Calculated properties

Within r²SCAN+DMFT at 600 K with a fixed double counting, Nb12CrMn3 (Fm-3) (double counting: fixed, bands: r2scan, kelvin: 600) is found to have a relative DMFT spectral weight of the magnetic ions at the poorer gap edge (taken as 0 for no gap or a gap set by a wide band) of 0.00 %.
Within r²SCAN+U, manganese selenite (Pnma, orthorhombic) is found to have a bulk modulus K of 88 GPa.
C₁₀H₁₀N₈ (P2₁/c, monoclinic) was studied in r²SCAN+rVV10, where its density-of-states mass of conduction electrons equals 1.7 m0, its effective density of states in the conduction band at room temperature equals 5.7e+19 cm^-3, its energy offset of the second conduction band from the first equals 0.25 eV, its m_h equals 3.6 m0, its effective hole mass for density of states calculations equals 7.8 m0 and its N_v at room temperature equals 5.5e+20 cm^-3.
Within PBEsol, zincblende zinc(II) selenide (uniaxial strain ∥ [001]: -3%) is found to have an E(ε) − E(0) of 3.001 meV/atom and a uniaxial stress (tension positive) of -1.382 GPa.
Within r²SCAN+rVV10, non-crystalline Al₀.₅Ba₀.₂₄Hf₀.₁₈La₀.₀₈O₁.₀₃₃N₀.₂₉₁ (remark: a learned potential made the glass) is found to have a Cahill-Watson-Pohl minimum thermal conductivity at room temperature of 0.82 W/m·K, a Cahill–Pohl κ_min in the high-temperature limit of 0.90 W/m·K, a longitudinal speed of sound of 4.76 km s⁻¹ and a transverse elastic wave velocity of 2.53 km s⁻¹.
AgIrS₂ (P3̄m1, trigonal) was studied in HISS, where its lowest zone-centre optic mode frequency (negative when imaginary) equals -26.21 cm⁻¹.
CaY5Al3 (P63/mcm) was studied in r²SCAN, where its DOS at the Fermi level equals 0.69 per eV per atom.
Within r²SCAN+rVV10, orthorhombic Zn₂SnO₄(100) [spinel (110)]/half-Heusler TaRuSb(110) is found to have a work of separation of 2.73 J/m², a shortest nearest-neighbour distance across the interface of 1.86 Å and an interface dipole barrier of 0.824 eV.
non-crystalline 71SiO₂–21.3Li₂O–7.7Y₂O₃ (mol%) was studied in r²SCAN+rVV10 (remark: a learned potential made the glass), where its high-frequency relative permittivity (ε_∞) equals 2.54 and its ε_static equals 7.34.
AgTa₃O₈ (Ibam, orthorhombic) was studied in r²SCAN, where its κ_ph,a (300 K, r2SCAN BTE) equals 3.70 W/m·K, its κ_lat,b (300 K, BTE, r2SCAN) equals 2.64 W/m·K, its phonon thermal conductivity along the c axis at room temperature from r2SCAN Boltzmann transport calculations equals 2.82 W/m·K, its phonon mean free path at 50% cumulative lattice thermal conductivity at room temperature (BTE, r2SCAN) equals 3.5 nm, its average lattice thermal conductivity κ_L at room temperature without isotope scattering (Boltzmann transport equation, r2SCAN) equals 3.05 W/m·K and its relative weight of four-phonon processes in the scattering of heat-conducting phonons at room temperature (r2SCAN Boltzmann transport) equals 12.3 %.
Within r²SCAN, the (100) surface of C15 HfZn2 (Fd-3m) (ending in half a plane of Hf over 2 Zn) is found to have an E_vac − E_F of 3.79 eV.
Ac₂ScMoO₆ (P2₁/c, monoclinic) was studied in r²SCAN+U shifted to the HSE06 gap, where its static index of refraction (electronic only) equals 2.21, its optical dielectric constant equals 4.90, its refractive index at 589 nm equals 2.29, its zero-frequency electronic birefringence Δn(0) equals 0.011, its refractive-index anisotropy at 589 nm equals 0.009 and its V-number equals 21.
N-type conduction in hafnium disulphide (R3̄m, rhombohedral) was studied in r²SCAN with spin–orbit coupling (remark: The undoped crystal's own electrons and holes change the coefficient by 10 μV/K or more up to 10¹⁸ per cm³ at 900 K, and the second set's often at heavier doping and lower temperature too. Those values hang on the gap, and on giving electrons and holes the same relaxation time. r2SCAN usually makes a gap too narrow. HSE06 gives these bands a gap of 1.75 eV), where its maximum PF/τ at room temperature equals 16 ×10¹⁰ W/(m K² s), its maximum PF/τ at 600 K equals 43 ×10¹⁰ W/(m K² s) and its maximum PF/τ at 900 K equals 78 ×10¹⁰ W/(m K² s).
HfV₂Pd₉ (P4/mmm, tetragonal) was studied in r²SCAN, where its electric field gradient V_zz at Hf equals -1.63 ×10²¹ V/m², its Hf quadrupolar asymmetry parameter η_Q equals 0.00, its size of the Hf NMR quadrupolar coupling C_Q equals 132 MHz and its highest nuclear quadrupole resonance frequency of hafnium equals 28.4 MHz.
Rb₃LaNp₂O₉ (P3̄m1, trigonal) was studied in r²SCAN shifted to the HSE06 gap, where its static index of refraction (electronic only) equals 2.05, its optical dielectric constant equals 4.22, its refractive index at 589 nm equals 2.12, its zero-frequency electronic birefringence Δn(0) equals 0.002, its refractive-index anisotropy at 589 nm equals 0.003 and its V-number equals 21.
Within PET-OMat-S (machine-learned potential), Cu₃MnSe₂S₂ (Cmm2, orthorhombic) is found to have a lowest zone-centre optic mode frequency (negative when imaginary) of 65.16 cm⁻¹.
SrPd₄P₂ (P4₂/mnm, tetragonal) was studied in r²SCAN, where its λ_e-ph equals 0.45, its relative contribution of the three lowest phonon branches to λ equals 25 %, its superconducting transition temperature equals 0.47 K, its T_c^aniso equals 0.60 K, its superconducting transition temperature from the McMillan formula equals 0.58 K and its Allen-Dynes superconducting critical temperature equals 0.59 K.
Within r²SCAN, Cs₂TeOF₄ (Cmcm, orthorhombic) is found to have an elastic stiffness constant C44 of 5.1 GPa, an elastic stiffness constant C55 of 19.4 GPa and an elastic stiffness constant C66 of 9.2 GPa.
Within HSE06 with spin–orbit coupling, holes in Sr₃Al₂Ge₄ (C2/m, monoclinic) is found to have a maximum PF/τ at room temperature of 5.5 ×10¹⁰ W/(m K² s), a maximum PF/τ at 600 K of 16 ×10¹⁰ W/(m K² s) and a maximum PF/τ at 900 K of 30 ×10¹⁰ W/(m K² s).
Within r²SCAN, LiLa2ThS5 (Cmc21) is found to have a shortest Li–S bond length of 2.35 Å, a shortest Th–S bond length of 2.68 Å and a shortest La–S bond length of 2.91 Å.
Within r²SCAN+rVV10, C₁₁H₉FN₂O₅ (P1̄, triclinic) is found to have an energy above hull (E_hull) of 202 meV/atom, a cohesive energy of the solid of 5.16 eV atom⁻¹ and a crystal density of 1.64 g cm⁻³.
Within r²SCAN, Mg₂AgAlSe₄ (I4̄2m, tetragonal) is found to have an elastic stiffness c13 of 46.67 GPa, an elastic stiffness c33 of 63.99 GPa, an elastic stiffness c44 of 24.73 GPa, a polycrystalline Poisson's ratio ν (Hill average) of 0.351, a polycrystalline P-wave velocity of 4.361 km s⁻¹ and a transverse acoustic velocity v_T in polycrystalline form of 2.087 km s⁻¹.
The 121Sb Mössbauer spectrum of SrSbAs (P21/m) was studied in r²SCAN+rVV10, where its antimony isomer shift referenced to InSb equals -1.85 mm/s, its Sb quadrupole coupling constant equals 4.61 mm/s and its electric field gradient V_zz at Sb equals -10.5 ×10²¹ V/m².
Within r²SCAN+rVV10, Pd₅Te₃ (P321, trigonal) is found to have a crystal density of 9.29 g cm⁻³, a formation energy with respect to competing phases of 22 meV/atom, a cohesive energy of the solid of 4.07 eV atom⁻¹ and an electronic density of states at the Fermi level N(E_F) of 0.34 per eV per atom.